Computed values

Calculations on tetragonal Ti10NiSnSb4 (I422) with r2SCAN yield a worst-axis resistivity scaling figure of merit ρ0 × λ of 45.3 ×10⁻¹⁶ Ω m². Calculations on La2Co2O5 (Pnma) with r2SCAN+U yield a magnetic moment per atom of 0.00 μB/atom. Calculations on SbSO (I4/mmm) (-1% uniaxial strain along [110]) with HISS yield a lowest ω_opt(Γ) (< 0 if imaginary) of -135.1 1/cm. With HSE06, we obtain for tetragonal magnesium germanium arsenide (MgGeAs2) (I-42d) a calculated lowest direct bandgap of 1.57 eV and a calculated band-gap energy (incl. SOC) of 1.51 eV. With r2SCAN, we obtain for YNi2Ga2 (I4/mmm) a volume-normalised absorption cross-section of a small spherical particle in water over 400–700 nm of 23 μm²/μm³ and a volume-normalised absorption cross-section of a small spherical particle in water over 700–1350 nm of 5.3 μm²/μm³. With r2SCAN+rVV10 with HSE06 band edges, we obtain for Te on the Cd site (Te_Cd) in cubic Mg3CdTe4 (P-43m) (at the defect's most favorable μ limit) a formation energy ΔEf with the Fermi level at the center of the bandgap of 1.66 eV. Calculations on rhombohedral ZnCdTi2O6 (R3) (SL with (m, n) = (1, 1)) with r2SCAN yield a harmonic mean of the directional hole effective masses of 1.756 m₀. Calculations on Zn-site Ga (Ga_Zn) (site 1 of 2) in trigonal Cd3ZnS4 (P3m1) (1 out of 6) with HSE06 (remark: doubtful: it includes the strain energy of another functional's geometry) yield an energy of substitution of 1.58 eV.